Crystal, Space group, Functional, Result
HgCdTe2(100) [zincblende (110)] covered by LaInO3(100), -, r2SCAN+rVV10, work of separation 0.50 J/m²; shortest distance across 2.18 Å; interface dipole -0.29 eV
AgNbWO6, #163, r2SCAN, "electrons per atom (filled shells, O 2p) 4.8; band centre from the valence band top (filled shells, O 2p) -3.90 eV"
Fe2Al5Ge3, #38, r2SCAN, formation energy -0.11 eV per atom
YMn10Fe2, #20, r2SCAN, states at the Fermi level 0.57 per eV per atom